First-principles data

FNbO (No. 2) by r²SCAN => ρ 4.71 g/cc, ΔE vs. competing phases 87 meV atom⁻¹, cohesive energy Ec 6.15 eV atom⁻¹, Fermi-level density of states 0.20 per eV per atom
K4Na2LiAl3Ge2O12 (P1) by r²SCAN => ρ 3.10 g/cc, cohesive energy Ec 4.85 eV atom⁻¹
copper beryllium oxide CuBe5O6 (No. 131) by r²SCAN+U => ρ 3.81 g/cc, ΔE vs. competing phases 21 meV atom⁻¹
MgFeSi2N4 (Pc) by r²SCAN => ρ 3.79 g/cc, ΔE vs. competing phases 51 meV atom⁻¹, cohesive energy Ec 5.39 eV atom⁻¹
nickel titanium oxide NiTi2O5 (No. 63) by r²SCAN => ρ 4.34 g/cc, ΔE vs. competing phases 34 meV atom⁻¹, cohesive energy Ec 6.29 eV atom⁻¹
Bi2CuO4 (Pbam) by r²SCAN+rVV10 => ρ 8.03 g/cc, ΔE vs. competing phases 126 meV atom⁻¹, cohesive energy Ec 4.04 eV atom⁻¹ [lab value: Bi2CuO4 (P4/ncc): density 8.56 g/cm³]
potassium mercury bromide KHgBr3 (No. 15) by r²SCAN+rVV10 => ρ 4.70 g/cc, ΔE vs. competing phases 43 meV atom⁻¹, cohesive energy Ec 2.31 eV atom⁻¹
scandium nickel silicide ScNi3Si2 (No. 12) by r²SCAN => ρ 5.90 g/cc, ΔE vs. competing phases 7 meV atom⁻¹, cohesive energy Ec 5.31 eV atom⁻¹, Fermi-level density of states 0.50 per eV per atom
a-B32Mg62Mo6 by r²SCAN (remark: a learned potential made the glass) => mass density 2.360 g/cc, ⟨CN⟩ 11.193, mean bond length 2.823 angstrom, E_form 0.108 eV atom⁻¹
melt-quenched amorphous Si0.78Al0.12Ti0.1O1.94 by a learned potential => mass density 2.265 g/cc, number density n 65.767 atoms/nm³, mean cationic coordination number 4.051
melt-quenched amorphous Zn0.73Sn0.22In0.05O1.245 by r²SCAN+rVV10 (remark: a learned potential made the glass) => mass density 5.959 g/cc, Young's modulus of elasticity 102 GPa, mean cationic coordination number ⟨CN⟩ 4.67, mean bond length 2.022 angstrom, E_form -1.62 eV atom⁻¹
tantalum selenide Ta5Se2 (No. 139) by optB86b-vdW => ρ 13.43 g/cc, ΔE vs. competing phases 3 meV atom⁻¹, Fermi-level density of states 0.64 per eV per atom
strontium ruthenium tungsten oxide Sr4Ru2WO12 (No. 148) by r²SCAN => ρ 6.35 g/cc, ΔE vs. competing phases 21 meV atom⁻¹, cohesive energy Ec 5.63 eV atom⁻¹
SeS3 (P1) by rev-vdW-DF2 => ρ 2.889 g/cc, average nearest-neighbor distance ⟨dNN⟩ 2.075 angstrom, mean interatomic distance between selenium and its 2 nearest neighbouring atoms 2.269 angstrom, mean interatomic distance between sulfur and its 2 nearest neighbouring atoms 2.157 angstrom [lab value: SeS3 (phase not stated): density 2.44 g/cm³]
AsBiCa2O6 (No. 36) by r²SCAN => ρ 5.20 g/cc, ΔE vs. competing phases -28 meV atom⁻¹, cohesive energy Ec 4.94 eV atom⁻¹
intermetallic AgSn3 (No. 47) by r²SCAN => ρ 7.76 g/cc, ΔE vs. competing phases 154 meV atom⁻¹, cohesive energy Ec 3.01 eV atom⁻¹, Fermi-level density of states 0.40 per eV per atom
dysprosium iron silicide Dy3Fe2Si3 (No. 63) by r²SCAN => ρ 7.59 g/cc
calcium gold phosphide Ca2AuP (No. 225) by r²SCAN => ρ 5.66 g/cc, ΔE vs. competing phases 89 meV atom⁻¹, cohesive energy Ec 3.78 eV atom⁻¹
Li12Ag12Cu10Se3I32 (P2) by r²SCAN+rVV10 => ρ 4.64 g/cc, ΔE vs. competing phases 87 meV atom⁻¹, cohesive energy Ec 2.77 eV atom⁻¹, Fermi-level density of states 0.11 per eV per atom
intermetallic ScRhZn (No. 62) by r²SCAN => ρ 7.13 g/cc, ΔE vs. competing phases 72 meV atom⁻¹, cohesive energy Ec 4.38 eV atom⁻¹, Fermi-level density of states 0.52 per eV per atom
amorphous Sb30Te38Se32 by r²SCAN+rVV10 (remark: a learned potential made the glass) => mass density 5.53 g/cc
GaN4PSi (No. 9) by r²SCAN => ρ 4.04 g/cc, ΔE vs. competing phases 38 meV atom⁻¹, cohesive energy Ec 5.11 eV atom⁻¹
Sr2TiMoO6 (Fm-3m) by r²SCAN => ρ 5.61 g/cc, ΔE vs. competing phases 8 meV atom⁻¹, cohesive energy Ec 6.14 eV atom⁻¹, Fermi-level density of states 0.23 per eV per atom
melt-quenched amorphous Si0.72Ta0.28OxNy (N/(N+O) = 0.08) by a learned potential => mass density 3.639 g/cc, number density n 64.748 atoms/nm³, mean cationic coordination number 4.294
YAg3F6 (R-3c) by r²SCAN => ρ 5.43 g/cc
molybdenum rhenium boride MoRe2B (No. 63) by PBEsol => ρ 16.04 g/cc, ΔE vs. competing phases -1 meV atom⁻¹, Fermi-level density of states 0.44 per eV per atom
TlRhS2 (R-3m) by r²SCAN+rVV10 => ρ 7.74 g/cc, ΔE vs. competing phases 36 meV atom⁻¹, cohesive energy Ec 4.11 eV atom⁻¹
Heusler Co2TiAl (Fm-3m) by r²SCAN => ρ 6.50 g/cc, ΔE vs. competing phases -82 meV atom⁻¹, cohesive energy Ec 5.02 eV atom⁻¹, Fermi-level density of states 0.25 per eV per atom
Rh2Al5 (P63/mmc) by r²SCAN => ρ 5.35 g/cc, ΔE vs. competing phases -35 meV atom⁻¹, cohesive energy Ec 4.92 eV atom⁻¹, Fermi-level density of states 0.08 per eV per atom
a-B12Co77P11 by r²SCAN (remark: a learned potential made the glass) => mass density 8.15 g/cc
scandium silicide Sc2Si (No. 62) by r²SCAN => ρ 3.19 g/cc, ΔE vs. competing phases 58 meV atom⁻¹, cohesive energy Ec 4.90 eV atom⁻¹, Fermi-level density of states 0.45 per eV per atom
tungsten lead arsenide W9PbAs2 (No. 123) by r²SCAN => ρ 16.21 g/cc, cohesive energy Ec 6.64 eV atom⁻¹, Fermi-level density of states 0.432 per eV per atom